AsH₂LiO₄ in Pna2₁, no. 33 was studied in DFT (r2SCAN), where its B/G ratio equals 2.16, its longitudinal elastic wave velocity (vl) equals 4.60 km/s, its shear wave velocity equals 2.46 km/s, its mean sound velocity vm equals 2.75 km/s, its Debye temperature θD equals 365 K and its minimal lattice thermal conductivity (k_min) equals 1.1 W/mK. Within DFT (r2SCAN), Ta4GeSi in P4/mcc (remark: metallic, and in good metals electrons carry most of the heat) is found to have a B/G ratio of 1.97, a longitudinal elastic wave velocity (vl) of 5.16 km/s, a shear wave velocity of 2.84 km/s, a mean sound velocity vm of 3.16 km/s, a Debye temperature θD of 371 K and a minimal lattice thermal conductivity (k_min) of 0.93 W/mK. Ni8ZnSi2 in Immm was studied in DFT (r2SCAN) (remark: metallic, and in good metals electrons carry most of the heat), where its B/G ratio equals 2.57, its longitudinal elastic wave velocity (vl) equals 6.18 km/s, its shear wave velocity equals 3.13 km/s, its mean sound velocity vm equals 3.51 km/s, its Debye temperature θD equals 470 K and its minimal lattice thermal conductivity (k_min) equals 1.4 W/mK. Within r2SCAN+rVV10, C₁₃H₁₂MnN₈ in P-1, no. 2 is found to have a B/G ratio of 2.87, a longitudinal elastic wave velocity (vl) of 3.24 km/s, a shear wave velocity of 1.58 km/s, a mean sound velocity vm of 1.78 km/s, a Debye temperature θD of 246 K and a minimal lattice thermal conductivity (k_min) of 0.77 W/mK.